At the r²SCAN+rVV10 level, Sn$_5$SbSe$_7$ in Cmcm shows an energy above hull of 62 meV/atom, a cohesive energy of 3.38 eV/atom, a states at Fermi level of 0.36 per eV per atom, an unenhanced Sommerfeld coefficient of 11.2 mJ/(mol K²), a density of 6.09 g/cm³ and a formation energy with spin-orbit coupling of -0.367 eV/atom. According to DFT-r2SCAN, Au$_4$InSn$_3$ in P2/c has an energy above hull of 51 meV/atom, a cohesive energy of 3.36 eV/atom, a states at Fermi level of 0.41 per eV per atom, an unenhanced Sommerfeld coefficient of 7.76 mJ/(mol K²), a density of 11.38 g/cm³ and a formation energy with spin-orbit coupling of -0.119 eV/atom. According to DFT-r2SCAN, CaLaIrO$_6$ in P$\bar{3}$1c has an energy above hull of 109 meV/atom, a cohesive energy of 5.41 eV/atom, a states at Fermi level of 0.49 per eV per atom, an unenhanced Sommerfeld coefficient of 10.53 mJ/(mol K²), a density of 5.90 g/cm³ and a formation energy with spin-orbit coupling of -2.072 eV/atom. According to DFT-r2SCAN, LaAl3 in P63/mmc has an energy above hull of 52 meV/atom, a cohesive energy of 4.11 eV/atom, a states at Fermi level of 0.47 per eV per atom, an unenhanced Sommerfeld coefficient of 4.44 mJ/(mol K²) and a density of 4.32 g/cm³. At the DFT-r2SCAN level, MoPt$_9$In$_2$ in P4/mmm shows an energy above hull of 0.0 meV/atom, a cohesive energy of 5.53 eV/atom, a states at Fermi level of 0.44 per eV per atom, an unenhanced Sommerfeld coefficient of 12.5 mJ/(mol K²), a density of 18.14 g/cm³ and a formation energy with spin-orbit coupling of -0.373 eV/atom. According to DFT-r2SCAN, Mn$_2$Rh$_9$Cu in P4/mmm has an energy above hull of 43 meV/atom, a cohesive energy of 5.06 eV/atom, a states at Fermi level of 1.20 per eV per atom, an unenhanced Sommerfeld coefficient of 33.8 mJ/(mol K²) and a density of 11.22 g/cm³. At the DFT-r2SCAN level, La$_4$ZnAl$_3$ in P4/mmm shows an energy above hull of 66 meV/atom, a cohesive energy of 3.86 eV/atom, a states at Fermi level of 0.70 per eV per atom, an unenhanced Sommerfeld coefficient of 13.20 mJ/(mol K²) and a density of 5.31 g/cm³. At the DFT-r2SCAN level, Bi2OsO6 in P-1 shows an energy above hull of 0.0 meV/atom, a cohesive energy of 4.54 eV/atom, a states at Fermi level of 0.23 per eV per atom, an unenhanced Sommerfeld coefficient of 4.77 mJ/(mol K²), a density of 9.96 g/cm³ and a formation energy with spin-orbit coupling of -1.139 eV/atom. At the r²SCAN+rVV10 level, SrAuBi3 in Pmn21 shows an energy above hull of 120 meV/atom, a cohesive energy of 3.06 eV/atom, a states at Fermi level of 0.32 per eV per atom, an unenhanced Sommerfeld coefficient of 3.80 mJ/(mol K²), a density of 9.67 g/cm³ and a formation energy with spin-orbit coupling of -0.366 eV/atom. At the DFT-r2SCAN level, Ca5InGa4 in P4/mmm shows an energy above hull of 48 meV/atom, a cohesive energy of 2.91 eV/atom, a states at Fermi level of 0.43 per eV per atom, an unenhanced Sommerfeld coefficient of 10.2 mJ/(mol K²) and a density of 3.93 g/cm³. According to DFT-r2SCAN, PdS$_2$ (palladium disulfide) in Pnnm has an energy above hull of 87 meV/atom, a cohesive energy of 3.59 eV/atom, a states at Fermi level of 0.48 per eV per atom, an unenhanced Sommerfeld coefficient of 3.39 mJ/(mol K²) and a density of 5.31 g/cm³. Experimentally, PdS2 (Pbca) has a density of 4.75 g/cm³. According to DFT-r2SCAN, MoCr$_2$PtN in P4/mmm has an energy above hull of 117 meV/atom, a cohesive energy of 5.03 eV/atom, a states at Fermi level of 0.60 per eV per atom, an unenhanced Sommerfeld coefficient of 7.05 mJ/(mol K²), a density of 10.75 g/cm³ and a formation energy with spin-orbit coupling of -0.417 eV/atom. According to DFT-r2SCAN, VPd$_{12}$Te$_3$ in P4/mmm has an energy above hull of 93 meV/atom, a cohesive energy of 3.98 eV/atom, a states at Fermi level of 0.94 per eV per atom, an unenhanced Sommerfeld coefficient of 35.4 mJ/(mol K²), a density of 10.88 g/cm³ and a formation energy with spin-orbit coupling of -0.181 eV/atom. At the DFT-r2SCAN level, CoPdP in P4/nmm shows an energy above hull of 0.0 meV/atom, a cohesive energy of 4.62 eV/atom, a states at Fermi level of 0.23 per eV per atom, an unenhanced Sommerfeld coefficient of 1.62 mJ/(mol K²) and a density of 8.75 g/cm³. According to DFT-r2SCAN, ZrVNi in Amm2 has an energy above hull of 77 meV/atom, a cohesive energy of 5.23 eV/atom, a states at Fermi level of 0.99 per eV per atom, an unenhanced Sommerfeld coefficient of 7.02 mJ/(mol K²) and a density of 7.29 g/cm³. At the DFT-r2SCAN level, HfAu$_2$Zn in P6$_3$/mmc shows an energy above hull of 30 meV/atom, a cohesive energy of 4.11 eV/atom, a states at Fermi level of 0.56 per eV per atom, an unenhanced Sommerfeld coefficient of 5.32 mJ/(mol K²), a density of 14.68 g/cm³ and a formation energy with spin-orbit coupling of -0.478 eV/atom. At the DFT-r2SCAN level, Ba$_2$In$_6$Ga$_3$ in P$\bar{6}$2m shows an energy above hull of 64 meV/atom, a cohesive energy of 2.86 eV/atom, a states at Fermi level of 0.41 per eV per atom, an unenhanced Sommerfeld coefficient of 10.6 mJ/(mol K²) and a density of 6.38 g/cm³. At the DFT-r2SCAN level, Zr$_3$Mn$_8$In in P3m1 shows an energy above hull of 14 meV/atom, a cohesive energy of 3.92 eV/atom, a states at Fermi level of 0.67 per eV per atom, an unenhanced Sommerfeld coefficient of 19.0 mJ/(mol K²) and a density of 6.94 g/cm³. At the DFT-r2SCAN level, La$_3$Y$_2$NpN$_6$ in C2/m shows an energy above hull of 14 meV/atom, a cohesive energy of 6.10 eV/atom, a states at Fermi level of 0.19 per eV per atom, an unenhanced Sommerfeld coefficient of 5.3 mJ/(mol K²), a density of 7.68 g/cm³ and a formation energy with spin-orbit coupling of -1.673 eV/atom. At the r²SCAN+rVV10 level, BiAuTe in P3m1 shows an energy above hull of 43 meV/atom, a cohesive energy of 3.06 eV/atom, a states at Fermi level of 0.35 per eV per atom, an unenhanced Sommerfeld coefficient of 2.46 mJ/(mol K²), a density of 11.03 g/cm³ and a formation energy with spin-orbit coupling of -0.082 eV/atom. At the r²SCAN+rVV10 level, BaRuSi in Cmcm shows an energy above hull of 8 meV/atom, a cohesive energy of 5.18 eV/atom, a states at Fermi level of 0.58 per eV per atom, an unenhanced Sommerfeld coefficient of 4.08 mJ/(mol K²) and a density of 5.09 g/cm³. According to DFT-r2SCAN, V$_3$Pd$_{13}$ in Amm2 has an energy above hull of 21 meV/atom, a cohesive energy of 4.42 eV/atom, a states at Fermi level of 0.73 per eV per atom, an unenhanced Sommerfeld coefficient of 27.7 mJ/(mol K²) and a density of 10.88 g/cm³. At the DFT-r2SCAN level, Rh$_3$Pt$_3$Zn$_2$ in Pmmm shows an energy above hull of 59 meV/atom, a cohesive energy of 4.81 eV/atom, a states at Fermi level of 0.70 per eV per atom, an unenhanced Sommerfeld coefficient of 13.20 mJ/(mol K²), a density of 14.96 g/cm³ and a formation energy with spin-orbit coupling of -0.264 eV/atom. At the r²SCAN+rVV10 level, K$_3$Pu$_2$ZrSe$_6$ in C2/m shows an energy above hull of 9 meV/atom, a cohesive energy of 4.44 eV/atom, a states at Fermi level of 0.46 per eV per atom, an unenhanced Sommerfeld coefficient of 13.1 mJ/(mol K²), a density of 5.67 g/cm³ and a formation energy with spin-orbit coupling of -1.727 eV/atom.